First-principles data

As$_{2}$PTe$_{3}$ in Cm
functional: r2SCAN+D3(BJ)
conventional cell volume: 1254 Å³
number of atoms in the cell: 48